Simulation summary

Ca2MnBr6 in R-3 / PBEsol+U+SOC (remark: another spin order may be lower) / magnetic moment: 5.00 μB per formula unit
In4SbAs3 in P-43m / PBEsol / total magnetic moment per formula unit: 0.00 μB
Mo1 O6 Ta1 V2 in R3, no. 146 / PBE (remark: doubtful; other calculations of this phase find no net moment) / net moment: 3.0 μB/formula unit
half-Heusler YPtBi / r2SCAN+rVV10 / magnetic moment per formula unit: 0.00 μB
CaCr4O7 in C2/c / r2SCAN (remark: another spin order may be lower) / total spin moment per formula unit: 12.0 μB
Li1 Mn1 O5 V1 in P$\bar{1}$, no. 2 / r2SCAN+U / total spin moment per formula unit: 0.00 μB
Mo2 Re1 Te8 Ti1 in Pmm2, no. 25 / PBEsol+SOC / net magnetic moment: 0.01 μB/formula unit
Ag2Ga in P-6m2 / r2SCAN / magnetic moment: 0.00 μB/formula unit
perovskite KCuF3 in I4/mcm / r2SCAN-L (remark: in its own antiferromagnetic order) / magnetic moment: 0.00 μB/formula unit
jadeite (NaAlSi$_{2}$O$_{6}$) / r2SCAN / net magnetic moment: 0.00 μB per formula unit
Cs1 Li1 O4 Y2 in R3m, no. 160 / r2SCAN / magnetic moment: 0.00 μB/formula unit
C1 N4 Nb1 Ti4 in I4/mmm, no. 139 / r2SCAN / magnetic moment per formula unit: 0.00 μB
CuNb3O8 in P-1 / r2SCAN / total magnetic moment: 0.00 μB per formula unit
ZnBe2Te3 in Cmc21 / HSE06 / net magnetic moment: 0.00 μB per formula unit
Nb2 Pd1 Se6 in C2/m, no. 12 / r2SCAN / total magnetic moment: 0.00 μB/formula unit
Gd1 Te2 in Immm, no. 71 / r2SCAN (remark: the magnetic order is undecided) / total spin moment: 0.00 μB per formula unit
Al4 In2 O9 in P$\bar{3}$c1, no. 165 / r2SCAN / total magnetic moment per formula unit: 0.00 μB
Hf2Zr3Ir3S in P63/mcm / r2SCAN / magnetic moment: 0.00 μB/formula unit
Cu1 Ho2 Sb4 in P$\bar{4}$m2, no. 115 / r2SCAN+rVV10 (remark: 4f moments left out) / total magnetic moment: 0.00 μB per formula unit
NaCu2P2 in I4/mmm / r2SCAN+rVV10 / net magnetic moment: 0.00 μB per formula unit
In1 La6 Y1 in P4/mmm, no. 123 / r2SCAN / net magnetic moment per f.u.: 0.00 Bohr magnetons
Ni7 Sn6 Zr6 in P3m1, no. 156 / r2SCAN / total spin moment: 0.00 μB/formula unit
Co4 Si1 V3 in Pmmm, no. 47 / SOGGA (remark: another spin order may be lower) / total spin moment: 6.49 μB/formula unit
B4 Ba3 Be4 O21 Si4 in P2$_{1}$, no. 4 / r2SCAN / total spin moment: 0.00 μB per formula unit
Dy2 K1 Li1 Mo4 O16 in C2/c, no. 15 / r2SCAN+rVV10 (remark: 4f moments left out) / net magnetic moment per f.u.: 0.00 Bohr magnetons
Ca1 O10 P2 V2 in Fdd2, no. 43 / r2SCAN+U / magnetic moment per formula unit: 2.00 μB
Ag1 Nb1 S2 in P6$_{3}$/mmc, no. 194 / PBE / magnetic moment: 0.00 μB per formula unit
α-MnSe in Fm-3m / TPSS (remark: not the ground state) / magnetic moment: 4.78 μB per formula unit
Al2 Os1 in I4/mmm, no. 139 / r2SCAN / net magnetic moment per f.u.: 0.00 Bohr magnetons
GeWO5 in P4/n / r2SCAN+rVV10 / magnetic moment per formula unit: 0.00 μB
Ni2 O4 Pt1 in Cmmm, no. 65 / HSE06 / total magnetic moment per formula unit: 0.00 μB
Ta3As2Te2 in R-3m / r2SCAN / net magnetic moment: 0.00 μB per formula unit